Simulation summary

When Ba5SnS6 in C2/m is calculated with DFT (r2SCAN) (remark: doubtful), the m_e* is 0.47 m₀. We ran DFT (r2SCAN) on Ba5Ga6H2 in P-3c1 and found that its m_e* is 1.10 m₀. When Sr2TaNbO7 in Cm is calculated with DFT (PBEsol) (remark: doubtful), the m_e* is 2.14 m₀. We ran r2SCAN+U+rVV10 on Na2PbVCl8 in P2/m and found that its m_e* is 0.60 m₀. When Ba4CuRe2O12 in C2/m is calculated with DFT (r2SCAN), the m_e* is 10.00 m₀. When SrCaTe2 in R-3m is calculated with r2SCAN+rVV10, the m_e* is 0.36 m₀. We ran DFT (r2SCAN) on TiFeRuSi in F-43m and found that its m_e* is 0.92 m₀. We ran DFT (r2SCAN) on La3MoN5 in I4/mcm and found that its m_e* is 1.20 m₀. We ran r2SCAN+rVV10 on Sc2S2ICl in Pmm2 and found that its m_e* is 1.90 m₀. We ran MS-PBEl on Sn2PtS4Se2 in Cm and found that its m_e* is 0.84 m₀. We ran DFT (r2SCAN) on Sr2PtSnO6 in P21/c and found that its m_e* is 0.99 m₀. When TlF3 in Im-3 is calculated with DFT (r2SCAN), the m_e* is 0.48 m₀. When NaCuC2 in P4/mmm is calculated with hybrid DFT (HSE06), the m_e* is 0.39 m₀. We ran r2SCAN+rVV10 on BaSe3 in Cmcm and found that its m_e* is 0.24 m₀. When Rb2Na2TeS in P4mm is calculated with r2SCAN+rVV10, the m_e* is 0.28 m₀. When Ti3SeBr4Cl3 in P3 is calculated with r2SCAN+U+rVV10, the m_e* is 12.00 m₀. When Pb2AlNbO6 in I4/m is calculated with DFT (PBEsol), the m_e* is 0.56 m₀. We ran DFT (r2SCAN) on LiNbO3-type ZnSnO3 in R3c (+1.5% biaxial strain in the (11-20) plane, other dimensions held) and found that its m_e* is 0.21 m₀. When Ba2Sr4N3I3 in P-3m1 is calculated with r2SCAN+rVV10, the m_e* is 0.89 m₀. We ran DFT (r2SCAN) on LiLa2NbO6 in P21/c and found that its m_e* is 2.13 m₀. We ran hybrid DFT (HSE06) on Ba3SSe2 in Immm (+1.5% shear strain between [001] and [100]) (remark: doubtful) and found that its m_e* is 0.42 m₀. When Mg2PbZn2Te5 in I-4m2 is calculated with DFT (PBEsol), the m_e* is 0.33 m₀. We ran DFT (r2SCAN) on KVTeO5 in P21/c and found that its m_e* is 4.80 m₀. We ran r2SCAN, without spin-orbit coupling, over all directions on Ag2MgGeS4 in I-42m and found that its m_e* is 0.25 m₀.